DFT results

Mg$_{2}$Si (dimagnesium silicide) (Fm-3m, #225) | r2SCAN meta-GGA | relative energy of the rutile phase 224 meV per atom